Computed values

At the DFT (r2SCAN) level, AlMg2SbO6 in R3, No. 146 (remark: signs depend on the cell's orientation) shows a second-harmonic coefficient (d33) of -1.58 pm/V, a second-harmonic coefficient (d22) of 0.96 pm/V, a second-harmonic coefficient (d11) of 0.62 pm/V and a second-harmonic coefficient (d31) of 0.00 pm/V. According to DFT (r2SCAN), HgAsP in P3m1, No. 156 (remark: signs depend on the cell's orientation) has a second-harmonic coefficient (d33) of -68.1 pm/V, a second-harmonic coefficient (d22) of 38.6 pm/V and a second-harmonic coefficient (d31) of 30.2 pm/V. At the DFT (r2SCAN) level, ZnMg2Te3 in Cc, No. 9 (remark: signs depend on the cell's orientation) shows a second-harmonic coefficient (d33) of -23.4 pm/V, a second-harmonic coefficient (d12) of -15.6 pm/V, a second-harmonic coefficient (d11) of 15.5 pm/V, a second-harmonic coefficient (d32) of 11.4 pm/V, a second-harmonic coefficient (d31) of 10.6 pm/V and a second-harmonic coefficient (d13) of -0.18 pm/V. According to DFT (r2SCAN), MgCu2SiSe3S in Cm, No. 8 (remark: signs depend on the cell's orientation) has a second-harmonic coefficient (d32) of 10.9 pm/V, a second-harmonic coefficient (d31) of -8.08 pm/V, a second-harmonic coefficient (d33) of 5.45 pm/V, a second-harmonic coefficient (d11) of 1.50 pm/V, a second-harmonic coefficient (d12) of -0.74 pm/V and a second-harmonic coefficient (d13) of -0.61 pm/V. According to DFT (r2SCAN), In2ZnSeS3 in P1, No. 1 (remark: signs depend on the cell's orientation) has a second-harmonic coefficient (d31) of -0.77 pm/V, a second-harmonic coefficient (d33) of 0.63 pm/V, a second-harmonic coefficient (d13) of -0.59 pm/V and a second-harmonic coefficient (d16) of -0.56 pm/V. At the DFT (r2SCAN) level, ordered AgGa0.5Al0.5S2 in I-4, No. 82 (remark: signs depend on the cell's orientation) shows a second-harmonic coefficient (d14) of 8.79 pm/V and a second-harmonic coefficient (d31) of -4.61 pm/V. According to DFT (r2SCAN), LaBiAl2O6 in Imm2 (remark: signs depend on the cell's orientation) has a second-harmonic coefficient (d31) of -7.16 pm/V, a second-harmonic coefficient (d33) of -2.29 pm/V and a second-harmonic coefficient (d32) of -0.44 pm/V. According to DFT (r2SCAN), SrAsO3 in P1 (remark: signs depend on the cell's orientation) has a second-harmonic coefficient (d14) of 1.63 pm/V, a second-harmonic coefficient (d13) of -1.13 pm/V, a second-harmonic coefficient (d33) of 1.11 pm/V, a second-harmonic coefficient (d22) of -0.87 pm/V, a second-harmonic coefficient (d12) of 0.84 pm/V and a second-harmonic coefficient (d31) of 0.64 pm/V. According to DFT (r2SCAN), MoN2 in P-6m2, No. 187 (remark: signs depend on the cell's orientation) has a second-harmonic coefficient (d22) of -37.9 pm/V. At the DFT (r2SCAN) level, pirquitasite (SnZnAg2S4) in I-4, No. 82 (remark: signs depend on the cell's orientation) shows a second-harmonic coefficient (d14) of 24.6 pm/V and a second-harmonic coefficient (d31) of 11.3 pm/V. According to DFT (r2SCAN), Ag2BaSiSe2S2 in C2, No. 5 (remark: signs depend on the cell's orientation) has a second-harmonic coefficient (d16) of -7.79 pm/V, a second-harmonic coefficient (d23) of 5.23 pm/V, a second-harmonic coefficient (d22) of -2.95 pm/V and a second-harmonic coefficient (d14) of 1.80 pm/V. According to DFT (r2SCAN), YSi3N5 in P212121, No. 19 (remark: signs depend on the cell's orientation) has a second-harmonic coefficient (d14) of -1.16 pm/V.